Calculated properties

Crystal, Space group, Theory, Result
Ta5NbC3, "Cm, No. 8", mBEEF, unit cell volume (18 atoms) 243.1 Å³
Pt2AgCu5, "P4/mmm, No. 123", EAM (force field), unit cell volume 102.0 Å³; number of atoms in the cell 8
ZrTiSi, "I4/mmm, No. 139", PET-OMat-S (machine-learned potential), unit cell volume 211.5 Å³; number of formula units Z 4
SrTaNO2, "Pmc2_1, No. 26", r2SCAN meta-GGA, unit cell volume (10 atoms) 133.0 Å³
rutile germanium(IV) oxide, "P4_2/mnm, No. 136", SCAN, unit cell volume (6 atoms) 56.47 Å³
chalcopyrite cadmium tin diarsenide, "I-42d, No. 122", r²SCAN+rVV10, unit cell volume (16 atoms) 447.5 Å³
Ba6Mg2MnSnMo2O18, "Immm, No. 71", r2SCAN meta-GGA, unit cell volume (Z = 2) 794.4 Å³; volume per atom 13.24 Å³
BaSnGe3O9, "P-6c2, No. 188", GGA-PBEsol, unit cell volume (Z = 2) 428.9 Å³